| formula | symmetry | system | functional | remark | result | observed |
|---|---|---|---|---|---|---|
| MgAl2SiN4 | I-42m | (1 1 0) slab | r2SCAN+rVV10 | - | surface energy 2.6 J/m2 | - |
| Co5Zn2GeB2 | P4/mbm | - | r2SCAN | - | nearest neighbours (Co–B) 1.99 Å; nearest neighbours (Co–Ge) 2.39 Å; nearest neighbours (Zn–B) 2.46 Å | - |
| La2PdSn3 | Cm | - | r2SCAN | - | states at the Fermi level per eV per atom of its element (La 5d) 0.77; states at the Fermi level per eV per atom of its element (La 4f) 0.086; states at the Fermi level per eV per atom of its element (Pd 4d) 0.18; states at the Fermi level per eV per atom of its element (Sn 5s) 0.037; states at the Fermi level per eV per atom of its element (Sn 5p) 0.33 | - |
| K2Si4O9 | P-1 | - | r2SCAN shifted to the HSE06 gap | - | refractive index at long wavelengths 1.48; electronic permittivity 2.20; refractive index at 589 nm 1.49; birefringence at long wavelengths 0.013; birefringence at 589 nm 0.014; Abbe number 79 | K2Si4O9 (amorphous): refractive index = 1.495 (at 589 nm) |
| Ag6(AsF6)F6 | R-3 | - | r2SCAN | may be too low, without LO-TO splitting | highest phonon frequency 657 cm-1 | - |
| film of Ta2B(101) on CuSbS2(001) | - | - | r2SCAN+rVV10 | this method failed a lab check: work of separation | work of separation 3.50 J/m² | - |
| indium vanadium iodide (InVI3) | Pnma | - | r2SCAN+U+rVV10 | - | lead of the best altermagnetic order over the best other -0.7 meV per magnetic atom | - |
| intermetallic Nb6WPd | I4/mmm | - | HSE06 | - | density of states within about 0.2 eV of the Fermi level 0.553 states/eV per atom; shear modulus (Hill average) 67.87 GPa; Young's modulus (Hill average) 183.5 GPa; elastic constant C11 306.0 GPa; elastic constant C12 167.5 GPa; elastic constant C13 155.5 GPa | - |
| intermetallic HfMnRuRh | F-43m | - | r2SCAN | - | electrons per atom (filled shells, Hf 5d) 2.9; band centre from the Fermi level (filled shells, Hf 5d) -2.92 eV; electrons per atom (filled shells, Mn 3d) 5.5; band centre from the Fermi level (filled shells, Mn 3d) -2.78 eV; electrons per atom (filled shells, Ru 4d) 7.6; band centre from the Fermi level (filled shells, Ru 4d) -2.15 eV | - |
| BaPt3GeSb | Cmcm | - | r2SCAN | - | interband ε2 (0.5 eV) 19; interband ε2 (0.75 eV) 12; interband ε2 (1 eV) 9.4; interband ε2 (1.25 eV) 15; interband ε2 (1.5 eV) 16; interband ε2 (2 eV) 19 | - |
| praseodymium zinc germanide (Pr2Zn6Ge3) | P-62m | - | r2SCAN | - | reflectance (450 nm) 61 %; reflectance (550 nm) 61 %; reflectance (633 nm) 60 %; reflectance (650 nm) 60 % | - |
| 1L-MgAl2S4/1L-Bi2Te2S | - | - | r2SCAN+rVV10 | - | binding energy 12.58 meV/Å²; spacing 3.692 Å | - |